Computed values

Calculations on C1 Ni1 Th2 in Cmcm, no. 63 with derived from the RPA on the volume (on r2SCAN's orbitals) yield a Th mass concentration at the RPA equilibrium volume of 9.43 g cm⁻³.
Calculations on LaTh3N4 in Cmmm with derived from the RPA on the volume (on r2SCAN's orbitals) yield a Th mass concentration at the RPA equilibrium volume of 8.28 g cm⁻³.